DFT results

compound & symmetry & method & remark & result \\
\hline
Mn$_3$Pb & Cmcm, no. 63 & PBEsol & - & magnetic moment 1.23 μB/atom \\
Zn5Mn2Sb & I4mm & r2SCAN & not the ground state & magnetic moment 0.00 μB/atom \\
ScPt2Ga & I4/mmm & r2SCAN & - & mean Bader basin volume (Sc) 9.4 Å³; mean Bader basin volume (Pt) 20.4 Å³; mean Bader basin volume (Ga) 13.0 Å³ \\
Na$_2$LiNpCl$_8$ & P2/m, no. 10 & r²SCAN+rVV10 & - & effective density of valence states at 300 K 3.8e+20 per cm³; distance to the next valence band of its spin 0.22 eV; distance to the valence top of the other spin 0.05 eV \\